Rh3NdB2 in P6/mmm, No. 191; r2SCAN; energy of formation -0.73 eV/atom
Ru2O6S in P2/c, No. 13; r2SCAN+rVV10; energy of formation -0.98 eV/atom
Ti2Ba2O5 in Imma, No. 74; r2SCAN+U; energy of formation -3.13 eV/atom
PuAg3Cl6 in R-3, No. 148; r2SCAN+rVV10; energy of formation -1.36 eV/atom